| compound | symmetry | system | theory | result |
|---|---|---|---|---|
| GaIn3TeSe2S | Cm | Cm ordering, 50% unlike pairs | SOGGA11 | calculated band gap 1.02 eV |
| PtLa3Sr | P2_1/m | - | r2SCAN | energy above hull 86 meV/atom; cohesive energy 4.33 eV/atom; density 6.14 g/cm³; formation energy with spin-orbit coupling -0.469 eV/atom |